Q: What does r²SCAN+U give for BiCu(PO₄)₂ (No. 11)?
A: The electrons per atom (filled shells, P 3p) is 1.0, the band centre from the Fermi level (filled shells, P 3p) is -5.49 eV, the electrons per atom (filled shells, O 2p) is 5.0 and the band centre from the Fermi level (filled shells, O 2p) is -3.39 eV.

Q: What does r²SCAN+U give for Ba₂GaMoO₆ (No. 139)?
A: The electrons per atom (filled shells, Ba 5p) is 5.9, the band centre from the valence band top (filled shells, Ba 5p) is -11.53 eV, the electrons per atom (filled shells, Ga 4s) is 0.5, the band centre from the valence band top (filled shells, Ga 4s) is -7.65 eV, the electrons per atom (filled shells, Ga 4p) is 0.8 and the band centre from the valence band top (filled shells, Ga 4p) is -5.39 eV.

Q: What does r²SCAN give for ZrTi₂InN (No. 123)?
A: The electrons per atom (filled shells, In 5p) is 2.6, the band centre from the Fermi level (filled shells, In 5p) is -2.58 eV, the electrons per atom (filled shells, N 2p) is 4.1 and the band centre from the Fermi level (filled shells, N 2p) is -5.26 eV.

Task: estimate the r²SCAN+rVV10 result for indium sesquiselenide (In₂Se₃) (No. 12).
Answer: electrons per atom (filled shells, In 5s) 1.0, band centre from the valence band top (filled shells, In 5s) -5.52 eV, electrons per atom (filled shells, In 5p) 1.6, electrons per atom (filled shells, Se 4p) 4.5 and band centre from the valence band top (filled shells, Se 4p) -2.02 eV

Q: What does r²SCAN give for TiPt₂Cu (No. 59)?
A: The electrons per atom (filled shells, Ti 3d) is 2.8, the band centre from the Fermi level (filled shells, Ti 3d) is -2.66 eV, the electrons per atom (filled shells, Pt 5d) is 9.0, the band centre from the Fermi level (filled shells, Pt 5d) is -3.79 eV, the electrons per atom (filled shells, Cu 3d) is 9.7 and the band centre from the Fermi level (filled shells, Cu 3d) is -2.89 eV.

Q: What does r²SCAN give for Ti3Ni4Ge2Si2 (Immm)?
A: The electrons per atom (filled shells, Ge 4p) is 3.2, the band centre from the Fermi level (filled shells, Ge 4p) is -3.80 eV, the electrons per atom (filled shells, Si 3p) is 3.2 and the band centre from the Fermi level (filled shells, Si 3p) is -4.34 eV.

Q: What does r²SCAN give for YCu₄Ge₂ (No. 65)?
A: The electrons per atom (filled shells, Y 4d) is 2.2, the band centre from the Fermi level (filled shells, Y 4d) is -2.75 eV, the electrons per atom (filled shells, Cu 3d) is 9.7, the band centre from the Fermi level (filled shells, Cu 3d) is -3.31 eV, the electrons per atom (filled shells, Ge 4s) is 1.4 and the band centre from the Fermi level (filled shells, Ge 4s) is -9.42 eV.

Task: estimate the r²SCAN result for Y₃Ga₅TiO₁₄ (No. 150).
Answer: electrons per atom (filled shells, Y 4d) 1.1, band centre from the valence band top (filled shells, Y 4d) -2.30 eV, electrons per atom (filled shells, Ga 4s) 0.5, band centre from the valence band top (filled shells, Ga 4s) -5.14 eV, electrons per atom (filled shells, Ga 4p) 0.7 and band centre from the valence band top (filled shells, Ga 4p) -3.10 eV

Q: What does r²SCAN give for Ca₂MgAu₃Al₄ (No. 115)?
A: The electrons per atom (filled shells, Au 5d) is 9.6, the band centre from the Fermi level (filled shells, Au 5d) is -5.46 eV, the electrons per atom (filled shells, Al 3p) is 2.7 and the band centre from the Fermi level (filled shells, Al 3p) is -2.78 eV.

Task: estimate the r²SCAN result for HfAu₄In (No. 12).
Answer: electrons per atom (filled shells, Hf 5d) 3.1, band centre from the Fermi level (filled shells, Hf 5d) -3.44 eV, electrons per atom (filled shells, Au 5d) 9.6, band centre from the Fermi level (filled shells, Au 5d) -5.23 eV, electrons per atom (filled shells, In 5s) 1.3 and band centre from the Fermi level (filled shells, In 5s) -6.09 eV

Q: What does r²SCAN give for HfCoGe₂ (No. 129)?
A: The electrons per atom (filled shells, Hf 5d) is 3.1, the band centre from the Fermi level (filled shells, Hf 5d) is -2.94 eV, the electrons per atom (filled shells, Co 3d) is 7.9, the band centre from the Fermi level (filled shells, Co 3d) is -2.09 eV, the electrons per atom (filled shells, Ge 4s) is 1.4 and the band centre from the Fermi level (filled shells, Ge 4s) is -9.05 eV.

Q: What does r²SCAN give for CaMg₂FeH₈ (No. 164)?
A: The electrons per atom (filled shells, Fe 3d) is 7.3, the band centre from the valence band top (filled shells, Fe 3d) is -0.85 eV, the electrons per atom (filled shells, H 1s) is 1.5 and the band centre from the valence band top (filled shells, H 1s) is -3.38 eV.